Calculated properties

* PrRhSi2 in Cmcm: DFT-r2SCAN (remark: 4f levels left out) theoretical E_gap 0.00 eV
* Nb2VAu9 in P-3m1: DFT-PBEsol theoretical E_gap 0.00 eV
* Cr2TaWN4 in P3m1, No. 156: PBEsol+DMFT theoretical E_gap 0.00 eV
* BaCrSe3 in Pm-3m, on the lattice of BaMoSe3: r2SCAN+SOC theoretical E_gap 0.00 eV
* Ir2RhPt in I-4m2, No. 119: DFT-HSE06 theoretical E_gap 0.00 eV
* beta-Si3N4, -0.75% uniaxial strain parallel to [11-20]: GFN1-xTB (tight binding) theoretical E_gap 4.91 eV; vs measured: unstrained Si3N4 (c (cubic), Fd-3m): band gap = 4.8 eV
* Eu2AgAuAs2 in P-6m2, +3% uniaxial strain along [1-100], other dimensions held: DFT-PBEsol theoretical E_gap 0.00 eV
* MgNi3Si2 in P63/mmc: DFT-HSE06 theoretical E_gap 0.00 eV